[r²SCAN+rVV10] NaC₃H₂O₃N₃·H₂O [P1̄]: ΔE_hull = 5 meV per atom, energy of cohesion = 4.88 eV/atom, mass density = 1.98 g/cc
[r²SCAN] hexagonal-diamond Ge: ΔH_f = 0.02 eV/atom
[r²SCAN] Na₂AgPdF₆ [P1]: Pd–F nearest-neighbor distance = 1.98 Å, Na–F nearest-neighbor distance = 2.22 Å, Ag–F nearest-neighbor distance = 2.24 Å
[r²SCAN] Co₈Ir [I4/mmm]: B_0 = 213 GPa
[r²SCAN] YMgPt [P6̄2m]: ΔH_f = -1.01 eV/atom
[HSEsol] PtCu₃ [Pm3̄m]: calculated energy gap = 0.00 eV; vs experimental value: band gap 0 eV (ordered L1_2, metallic, no gap)
[HSE06] chalcopyrite CdSiAs₂: ΔH_f = -0.19 eV/atom; vs experimental value: formation enthalpy -74.5 kJ/mol
[PBEsol] Ca2AuMg [P4/mmm]: frequency of the lowest Γ-point optical mode (negative values denote imaginary frequencies) = 30.79 cm^-1